First-principles data

Q: What does HSE06 hybrid DFT give for Mg5SeS4 (I4/mmm)?
A: The calculated least direct gap is 3.67 eV, the calculated band gap with spin-orbit coupling is 3.44 eV, the density is 3.01 g/cm³ and the energy above competing phases is 14 meV/atom.

Q: What does r²SCAN+rVV10 give for monoclinic NSbSr2Zn (P21/m, monoclinic) (at 600 K)?
A: The cubic forces at classical thermal displacements percent of harmonic is 27, the four phonon percent of heat carrying phonons scattering is 13 and the tunnelling percent of conductivity is 11.

Task: estimate the r²SCAN with HSE06 band edges result for Rh3W on amorphous HfO2 (remark: a learned potential made the glass; doubtful).
Answer: hole barrier 3.428 eV

Task: estimate the r2SCAN meta-GGA result for C14 Be2V (P63/mmc, hexagonal).
Answer: volume 9.7 Å³ per atom

Task: estimate the HSE06 hybrid DFT result for Er2Mn2O7 pyrochlore(211) surface (top layer a half-occupied layer of ErMn, then 2 O, from the bulk band edges) (remark: 4f levels left out).
Answer: surface electron affinity 4.09 eV

Task: estimate the r2SCAN meta-GGA result for B19 MoIr (Pmma).
Answer: phonon energy below which half of the resistivity at 77 K lies 19 meV

Q: What does r2SCAN meta-GGA give for monoclinic Au2O8Pd5 (Cc, monoclinic) (no spin)?
A: The density is 8.83 g/cm³, the cohesive energy is 3.74 eV/atom and the states at Fermi level is 0.094 per eV per atom.

Task: estimate the r2SCAN meta-GGA result for Pd3AgZn4 (Pmmm).
Answer: density 10 g/cm³